DFT results

## intermetallic Pa₂Ru₃Ga [P6₃/mmc, no. 194]
r²SCAN results
total magnetic moment per formula unit: 0.00 μB

## intermetallic AgBi₃ [Imm2, no. 44]
r2SCAN+rVV10 results
total magnetic moment per formula unit: 0.00 μB

## lithium rhodium antimonide LiRh₂Sb [Fm3̄m, no. 225]
r²SCAN results
total magnetic moment per formula unit: 0.00 μB

## rubidium indium bromide RbIn₄Br₅ [P4, no. 75]
r2SCAN+rVV10 results
total magnetic moment per formula unit: 0.00 μB

## intermetallic CrFe₃ [R3̄m, no. 166]
PBEsol results
remark: another spin order may be lower
total magnetic moment per formula unit: 5.48 μB

## cesium vanadium lead iodide Cs₂VPbI₆ [Fm3̄m, no. 225]
LAK results
remark: another spin order may be lower
total magnetic moment per formula unit: 3.0 μB

## intermetallic Sr₂Pd₂In [Immm, no. 71]
r²SCAN results
total magnetic moment per formula unit: 0.34 μB

## rubidium potassium manganese fluoride RbKMnF₆ [F4̄3m, no. 216]
PBEsol results
total magnetic moment per formula unit: 3.00 μB